According to DFT (r2SCAN), Ca₃MnN₃ [Cmcm] has an elastic modulus c44 of 55.0 GPa, an elastic modulus c55 of 44.6 GPa and an elastic modulus c66 of 51.6 GPa. At the DFT (r2SCAN) level, IrScZn₂ [Pmmn] shows an elastic modulus c11 of 245 GPa, an elastic modulus c12 of 117 GPa, an elastic modulus c13 of 84.2 GPa, an elastic modulus c22 of 196 GPa, an elastic modulus c23 of 106 GPa and an elastic modulus c33 of 184 GPa. According to r2SCAN+rVV10, C₃₀H₂₂N₄O₈ [P-1] has an elastic modulus c11 of 23.0 GPa, an elastic modulus c12 of 15.7 GPa, an elastic modulus c13 of 16.2 GPa, an elastic modulus c22 of 29.5 GPa, an elastic modulus c23 of 15.8 GPa and an elastic modulus c33 of 143 GPa. At the r2SCAN+rVV10 level, BaF₁₂P₂ [P1] shows an elastic modulus c24 of -1.6 GPa, an elastic modulus c25 of -3.9 GPa, an elastic modulus c26 of 0.1 GPa, an elastic modulus c34 of 0.8 GPa, an elastic modulus c35 of 1.4 GPa and an elastic modulus c36 of 0.9 GPa. At the r2SCAN+rVV10 level, C₂₅H₂₈O₄ [P1] shows an elastic modulus c45 of -3.2 GPa, an elastic modulus c46 of 0.8 GPa and an elastic modulus c56 of -0.7 GPa. According to DFT (r2SCAN), BiCuOSe₂Sr [P2₁/m] has an elastic modulus c44 of 28.7 GPa, an elastic modulus c55 of 23.1 GPa, an elastic modulus c66 of 21.4 GPa, an elastic modulus c15 of -3.7 GPa, an elastic modulus c25 of -5.9 GPa and an elastic modulus c35 of 8.2 GPa. According to DFT (r2SCAN), Mg₄Rh₅W [P4/mmm] has an elastic modulus c11 of 197 GPa, an elastic modulus c12 of 103 GPa, an elastic modulus c13 of 127 GPa, an elastic modulus c33 of 194 GPa, an elastic modulus c44 of 95.8 GPa and an elastic modulus c66 of 90.9 GPa. At the DFT (r2SCAN) level, SYZr [P4/nmm] shows an elastic modulus c11 of 132 GPa, an elastic modulus c12 of 91.7 GPa, an elastic modulus c13 of 40.3 GPa, an elastic modulus c33 of 186 GPa, an elastic modulus c44 of 51.3 GPa and an elastic modulus c66 of 80.3 GPa.